DFT results

Crystal  Symmetry  Functional  Remark  Net magnetic moment [μB per formula unit]
FePt2Ni  P4/mmm, no. 123  DFT-LDA  -  4.45
YCuW2O8  P2/c, no. 13  hybrid DFT (HSE06)  -  0.00
Zn2P2Se6 (zinc phosphorus triselenide)  P-31m, no. 162  r2SCAN+rVV10  -  0.00
3R-AgScO2  -  hybrid DFT (HSE06)  -  0.00
Y2Mg7  R3m, no. 160  DFT (r2SCAN)  -  0.00
Ir3InGaS2  R-3m  DFT (r2SCAN)  -  0.00
Pb2Zr11N10  R-3m, no. 166  DFT (r2SCAN)  -  0.00
Cs2RbCrO4  C2, no. 5  r2SCAN+U  -  1.00
Ba2SiSb2As2  Fdd2, no. 43  DFT (r2SCAN)  -  0.00
Be2SnSiP4  I-4  DFT (r2SCAN)  -  0.00
Ti2Cl3I3  Pm, no. 6  vdW-DF-cx  -  0.00
SrO (strontium oxide)  P63/mmc, no. 194  DFT (r2SCAN)  -  0.00
Ag2HgSI2  C2221  DFT (r2SCAN)  -  0.00
ZnBe4O5  I-4, no. 82  DFT (r2SCAN)  -  0.00
FePt8Ga7Sn8  F-43m, no. 216  DFT (r2SCAN)  the magnetic order is undecided  0.00
Sc37Si30S7  Amm2, no. 38  DFT (r2SCAN)  the magnetic order is undecided  0.67